Simulation summary

pyrite-type manganese ditelluride by MS2 -> unit cell volume 314.6 Å³, number of formula units Z 4, volume per atom 26.22 Å³
Mn3Si [Fm-3m] by DFT-HSE06 -> unit cell volume 236.6 Å³, number of atoms in the cell 16
Ni3Zn3Ga2 [Pmmm] by r2SCAN+rVV10 -> unit cell volume (8 atoms) 97.77 Å³
Cu [Fm-3m] by DFT-r2SCAN -> unit cell volume (4 atoms) 46.08 Å³, volume per atom 11.52 Å³
BiIn2Pd5 [I4/mmm] by DFT-r2SCAN -> unit cell volume (16 atoms) 280.5 Å³, volume per atom 17.53 Å³
RbCsH4As2 [Pm] by DFT-PBEsol -> unit cell volume 202.2 Å³, number of formula units Z 1, volume per atom 25.28 Å³
matlockite-type BaFCl by DFT-r2SCAN -> unit cell volume (6 atoms) 140.0 Å³, volume per atom 23.33 Å³
Sr2ZnAl7 [P-4m2] by DFT-r2SCAN -> unit cell volume 218.4 Å³, number of formula units Z 1